Simulation summary

1. Cs4RbBr5 (I4/mmm): r2SCAN+rVV10 average Cs Bader charge 0.83 e, average Rb Bader charge 0.85 e, average Br Bader charge -0.84 e
2. ScNiRh4In2 (P4/mmm, #123): r2SCAN average Sc Bader charge 1.60 e, average Ni Bader charge 0.25 e, average Rh Bader charge -0.74 e, average In Bader charge 0.56 e